At the r²SCAN level, La<sub>3</sub>Ni<sub>2</sub>IrAl<sub>3</sub> (P-62m) shows a unit cell volume (9 atoms) of 184.1 Å³.
At the r²SCAN level, Co<sub>5</sub>Ni (P-62m) shows a unit cell volume (6 atoms) of 63.60 Å³ and a volume per atom of 10.60 Å³.
At the HSE06 level, SrPbSnO4 (Cmcm) shows a unit-cell volume of 419.2 Å³ and a number of atoms in the cell of 28.
At the r²SCAN level, Ni<sub>2</sub>Cu<sub>2</sub>Al (I4/mmm) shows a unit cell volume (10 atoms) of 113.1 Å³.
At the r2SCAN+rVV10 level, Hf7N8 (P-1) shows a volume of the conventional unit cell (15 atoms) of 181.1 Å³.
According to revPBE, Y<sub>2</sub>ScGaN<sub>4</sub> (R-3m) has a unit cell volume (hexagonal axes) of 308.9 Å³ and a number of formula units Z of 3.
At the HSE06 level, In2O3 (C2/m) shows a volume of the conventional unit cell of 365.2 Å³ and a number of formula units Z of 6.
At the PET-MAD-S 1.6+D3(BJ) (machine-learned potential) level, Nb<sub>3</sub>VSe<sub>10</sub> (Pm) shows a unit cell volume of 372.0 Å³, a number of atoms in the cell of 14 and a volume per atom of 26.57 Å³.